First-principles data

Calculations on orthoferrite TmFeO3 with r²SCAN+U yield a volume of the unit cell of 219.2 Å³ and a number of formula units Z of 4.

Calculations on Zr3As [Pm-3n] with DFT-HSE06 yield a unit-cell volume of 161.1 Å³ and a number of formula units Z of 2.

With DFT-r2SCAN, we obtain for V5RuSi2 [P-4m2] a volume of the conventional unit cell of 101.5 Å³ and a number of atoms in the cell of 8.

Calculations on YFe2 [P6_3/mmc] with DFT-r2SCAN yield a unit-cell volume (12 atoms) of 202.2 Å³.